{"formula": "BaCu2F8", "sg": "P-1", "xc": "DFT (r2SCAN)", "field gradient Vzz (Ba) [×10²¹ V/m²]": -17.6, "field gradient's asymmetry (Ba)": 0.05, "quadrupole coupling size (Ba) [MHz]": 100, "highest NQR line (Ba) [MHz]": 50.2, "field gradient Vzz (Cu) [×10²¹ V/m²]": -10.2, "field gradient's asymmetry (Cu)": 0.03}
{"formula": "Li2IrPdN", "sg": "P4/mmm", "xc": "DFT (r2SCAN)", "field gradient Vzz (Li) [×10²¹ V/m²]": 0.15, "quadrupole coupling size (Li) [MHz]": 0.141, "highest NQR line (Li) [MHz]": 0.071, "field gradient Vzz (N) [×10²¹ V/m²]": -4.22, "field gradient's asymmetry (N)": 0.00}
{"formula": "C16H12Br2N4Zn", "sg": "P-1", "xc": "r2SCAN+rVV10", "field gradient Vzz (Zn) [×10²¹ V/m²]": -1.91, "field gradient's asymmetry (Zn)": 0.90, "quadrupole coupling size (Zn) [MHz]": 5.63, "highest NQR line (Zn) [MHz]": 1.51}
{"formula": "ZrPt4In", "sg": "Cmcm", "xc": "DFT (r2SCAN)", "field gradient Vzz (Zr) [×10²¹ V/m²]": 3.40, "field gradient's asymmetry (Zr)": 0.97, "quadrupole coupling size (Zr) [MHz]": 14.5, "highest NQR line (Zr) [MHz]": 3.84, "field gradient Vzz (In) [×10²¹ V/m²]": -17.1, "field gradient's asymmetry (In)": 0.19}
{"formula": "VMoAu", "sg": "C2/m", "xc": "DFT (r2SCAN)", "field gradient Vzz (V) [×10²¹ V/m²]": -1.47, "field gradient's asymmetry (V)": 0.85, "quadrupole coupling size (V) [MHz]": 1.85, "highest NQR line (V) [MHz]": 0.366, "field gradient Vzz (Mo) [×10²¹ V/m²]": -1.60}
{"formula": "BaAu2Ga5", "sg": "Immm", "xc": "DFT (r2SCAN)", "field gradient Vzz (Ba) [×10²¹ V/m²]": 6.88, "field gradient's asymmetry (Ba)": 0.28, "quadrupole coupling size (Ba) [MHz]": 39.3, "highest NQR line (Ba) [MHz]": 19.9}
{"formula": "NiAuSi2", "sg": "P-3m1", "xc": "DFT (r2SCAN)", "field gradient Vzz (Ni) [×10²¹ V/m²]": 0.86, "field gradient's asymmetry (Ni)": 0.00, "quadrupole coupling size (Ni) [MHz]": 3.37, "highest NQR line (Ni) [MHz]": 1.69, "field gradient Vzz (Si) [×10²¹ V/m²]": 2.76, "field gradient's asymmetry (Si)": 0.00}
{"formula": "Ba2PAt", "sg": "R-3m", "xc": "r2SCAN+rVV10", "field gradient Vzz (Ba) [×10²¹ V/m²]": 3.34, "field gradient's asymmetry (Ba)": 0.00, "quadrupole coupling size (Ba) [MHz]": 19.0, "highest NQR line (Ba) [MHz]": 9.52, "field gradient Vzz (P) [×10²¹ V/m²]": 1.16, "field gradient's asymmetry (P)": 0.00}